First-principles data

[DFT (r2SCAN)] Ca₂AlRhO₆ (C2/m, No. 12): mean Bader basin volume (Ca) = 11.2 Å³, mean Bader basin volume (Al) = 3.1 Å³, mean Bader basin volume (Rh) = 9.8 Å³, mean Bader basin volume (O) = 11.9 Å³
[DFT (r2SCAN)] TaV₄Sb₄ (I4/m, No. 87): mean Bader basin volume (Ta) = 17.6 Å³, mean Bader basin volume (V) = 12.2 Å³, mean Bader basin volume (Sb) = 28.2 Å³
[DFT (r2SCAN)] K₂PbF₄ (Pbam, No. 55): mean Bader basin volume (K) = 19.3 Å³, mean Bader basin volume (Pb) = 22.4 Å³, mean Bader basin volume (F) = 17.3 Å³
[r2SCAN+rVV10] SbXe2F9 (Cc): mean Bader basin volume (Sb) = 8.2 Å³, mean Bader basin volume (Xe) = 30.7 Å³, mean Bader basin volume (F) = 15.9 Å³
[DFT (r2SCAN)] Zr₂AlSi (P2₁/m, No. 11): mean Bader basin volume (Zr) = 16.4 Å³, mean Bader basin volume (Al) = 17.1 Å³, mean Bader basin volume (Si) = 25.4 Å³
[r2SCAN+U] Cu₂FeF₉ (P3̄m1, No. 164): mean Bader basin volume (Cu) = 6.9 Å³, mean Bader basin volume (Fe) = 6.9 Å³, mean Bader basin volume (F) = 14.3 Å³
[DFT (r2SCAN)] Ba(AsF6)(BF4) (Pnma): mean Bader basin volume (Ba) = 23.9 Å³, mean Bader basin volume (B) = 1.0 Å³, mean Bader basin volume (As) = 5.0 Å³, mean Bader basin volume (F) = 15.9 Å³
[DFT (r2SCAN)] SrWON2 (P21/c): mean Bader basin volume (Sr) = 15.6 Å³, mean Bader basin volume (W) = 9.7 Å³, mean Bader basin volume (O) = 12.4 Å³, mean Bader basin volume (N) = 13.4 Å³
[DFT (r2SCAN)] BaZn₂GeSi (I4mm, No. 107): mean Bader basin volume (Ba) = 24.9 Å³, mean Bader basin volume (Zn) = 16.7 Å³, mean Bader basin volume (Ge) = 24.1 Å³, mean Bader basin volume (Si) = 22.6 Å³
[DFT (r2SCAN)] ScPt₆Zn₅ (Cmmm, No. 65): mean Bader basin volume (Sc) = 9.1 Å³, mean Bader basin volume (Pt) = 19.0 Å³, mean Bader basin volume (Zn) = 10.5 Å³
[r2SCAN+rVV10] PbInSeI (R3m): mean Bader basin volume (Pb) = 26.6 Å³, mean Bader basin volume (In) = 31.8 Å³, mean Bader basin volume (Se) = 33.5 Å³, mean Bader basin volume (I) = 45.0 Å³
[r2SCAN+rVV10] NiP2Se6 (C2): mean Bader basin volume (Ni) = 10.9 Å³, mean Bader basin volume (P) = 14.8 Å³, mean Bader basin volume (Se) = 28.4 Å³
[DFT (r2SCAN)] MgHgS2 (Pmc21): mean Bader basin volume (Mg) = 6.4 Å³, mean Bader basin volume (Hg) = 25.1 Å³, mean Bader basin volume (S) = 32.8 Å³
[DFT (r2SCAN)] V₂Cr₆Mn (C2/m, No. 12): mean Bader basin volume (V) = 11.6 Å³, mean Bader basin volume (Cr) = 13.3 Å³, mean Bader basin volume (Mn) = 14.3 Å³
[DFT (r2SCAN)] NaScGe₂O₆ pyroxene: mean Bader basin volume (Na) = 8.6 Å³, mean Bader basin volume (Sc) = 8.4 Å³, mean Bader basin volume (Ge) = 7.6 Å³, mean Bader basin volume (O) = 15.3 Å³
[DFT (r2SCAN)] Hf₄TaFe₅ (P4/mmm, No. 123): mean Bader basin volume (Hf) = 13.8 Å³, mean Bader basin volume (Ta) = 15.0 Å³, mean Bader basin volume (Fe) = 16.3 Å³
[r2SCAN+rVV10] C14H10S5 (P-1): mean Bader basin volume (C) = 10.1 Å³, mean Bader basin volume (H) = 6.6 Å³, mean Bader basin volume (S) = 25.9 Å³
[r2SCAN+rVV10] Cs₂(N₃)Cl (P4/mbm, No. 127): mean Bader basin volume (Cs) = 35.4 Å³, mean Bader basin volume (N) = 14.5 Å³, mean Bader basin volume (Cl) = 36.9 Å³
[DFT (r2SCAN)] LiSmSn₂ (Cmcm, No. 63): mean Bader basin volume (Li) = 3.2 Å³, mean Bader basin volume (Sm) = 22.6 Å³, mean Bader basin volume (Sn) = 34.6 Å³
[r2SCAN+rVV10] copper diselenite (C2/c, No. 15): mean Bader basin volume (Cu) = 10.4 Å³, mean Bader basin volume (Se) = 14.5 Å³, mean Bader basin volume (O) = 13.8 Å³
[DFT (r2SCAN)] AgSi₂BO₆ (C2/c, No. 15): mean Bader basin volume (Ag) = 20.5 Å³, mean Bader basin volume (Si) = 2.7 Å³, mean Bader basin volume (B) = 1.1 Å³, mean Bader basin volume (O) = 15.0 Å³
[r2SCAN+rVV10] C₁₂H₉GdN₂O₈ (Cc, No. 9): mean Bader basin volume (N) = 12.3 Å³, mean Bader basin volume (H) = 3.9 Å³, mean Bader basin volume (Gd) = 14.2 Å³, mean Bader basin volume (C) = 8.7 Å³, mean Bader basin volume (O) = 17.0 Å³
[r2SCAN+rVV10] SrYO (C2/m, No. 12): mean Bader basin volume (Sr) = 45.9 Å³, mean Bader basin volume (Y) = 35.5 Å³, mean Bader basin volume (O) = 15.8 Å³
[DFT (r2SCAN)] Y₂Pd₄In₃ (Cmce, No. 64): mean Bader basin volume (Y) = 16.5 Å³, mean Bader basin volume (Pd) = 22.4 Å³, mean Bader basin volume (In) = 20.1 Å³
[DFT (r2SCAN)] CoRuGaSi (F4̄3m, No. 216): mean Bader basin volume (Co) = 11.1 Å³, mean Bader basin volume (Ru) = 16.0 Å³, mean Bader basin volume (Ga) = 10.1 Å³, mean Bader basin volume (Si) = 10.9 Å³
[DFT (r2SCAN)] Sr₂BiMnS₅ (Cmc2₁, No. 36): mean Bader basin volume (Sr) = 18.8 Å³, mean Bader basin volume (Bi) = 22.5 Å³, mean Bader basin volume (Mn) = 12.1 Å³, mean Bader basin volume (S) = 29.8 Å³
[DFT (r2SCAN)] K₃CaZn₂F₉ (P3̄m1, No. 164): mean Bader basin volume (K) = 18.9 Å³, mean Bader basin volume (Ca) = 10.9 Å³, mean Bader basin volume (Zn) = 8.4 Å³, mean Bader basin volume (F) = 14.7 Å³
[DFT (r2SCAN)] SrMgRh₄ (F4̄3m, No. 216): mean Bader basin volume (Sr) = 15.8 Å³, mean Bader basin volume (Mg) = 6.7 Å³, mean Bader basin volume (Rh) = 20.6 Å³
[DFT (r2SCAN)] Ti₂Ni₂Cu₂GaAl (P4̄m2, No. 115): mean Bader basin volume (Ti) = 9.7 Å³, mean Bader basin volume (Ni) = 16.1 Å³, mean Bader basin volume (Cu) = 14.7 Å³, mean Bader basin volume (Ga) = 14.1 Å³, mean Bader basin volume (Al) = 7.7 Å³
[r2SCAN+rVV10] LiTlAl2Br8 (P-3): mean Bader basin volume (Li) = 3.9 Å³, mean Bader basin volume (Tl) = 34.4 Å³, mean Bader basin volume (Al) = 5.3 Å³, mean Bader basin volume (Br) = 37.8 Å³
[DFT (r2SCAN)] Sr₂MgGa₄Al₃ (P4̄m2, No. 115): mean Bader basin volume (Sr) = 19.7 Å³, mean Bader basin volume (Mg) = 7.3 Å³, mean Bader basin volume (Ga) = 31.0 Å³, mean Bader basin volume (Al) = 15.8 Å³
[DFT (r2SCAN)] Pu₃Co (Cmcm, No. 63): mean Bader basin volume (Pu) = 25.3 Å³, mean Bader basin volume (Co) = 18.1 Å³